Computed values

Within the learned potential PET-MAD, at its own relaxed structure and not DFT's, monoclinic Cl6 Ge1 In1 Rb1 (space group P21) is found to have a volume V after geometry optimisation with a machine-learned force field of 38.12 Å³/atom, a formation energy from a machine learning potential at its own optimized geometries of -1.362 eV atom⁻¹ and an energy relative to competing phases from a machine-learning potential at its own optimized geometries of 101 meV/atom.